First-principles data

Compound	Space group	Theory	Offset of the lowest direct gap above the band gap computed with DD-r²SCANH [eV]
LiBi(CO3)2	Pmc21	DD-r²SCANH with spin-orbit coupling	0.14
ramsdellite-type titanium(IV) oxide	-	DD-r²SCANH	0.14
lithium calcium orthosilicate	Pmc21	DD-r²SCANH	0.15
Ca2ScTaO6	P21/c	DD-r²SCANH with spin-orbit coupling	0.00
caustic soda	Cmc21	DD-r²SCANH	0.21
NaCuTe	P4/nmm	DD-r²SCANH with spin-orbit coupling	0.00
Sr2GeP4	I-42d	DD-r²SCANH with spin-orbit coupling	0.03
Li4TiGeO6	Cm	DD-r²SCANH with spin-orbit coupling	0.02
TlLaO2	R-3m	DD-r²SCANH with spin-orbit coupling	0.00
MgGa2Ge2O8	P21/c	DD-r²SCANH with spin-orbit coupling	0.04
rocksalt silver monobromide	Fm-3m	DD-r²SCANH with spin-orbit coupling	1.86
BeV2O6	C2/c	DD-r²SCANH	0.03
ZnBeSi2O6	C222	DD-r²SCANH with spin-orbit coupling	0.43
CaMg2AsN	P4/mmm	DD-r²SCANH with spin-orbit coupling	0.00
LiYSe2	R-3m	DD-r²SCANH with spin-orbit coupling	1.32
CsAuO2	Cmcm	DD-r²SCANH with spin-orbit coupling	0.34